First-principles data

r2SCAN+rVV10 run on Gd2Cl3 (gadolinium sesquichloride) [C2/m, no. 12] finished: centroid of the phonon DOS = 148 cm⁻¹, Debye temperature from the mean phonon frequency = 285 K, largest phonon DOS gap = 15 cm⁻¹, zero-point energy = 27.6 meV per atom, specific isochoric heat capacity c_v at T = 298 K = 0.282 J/g·K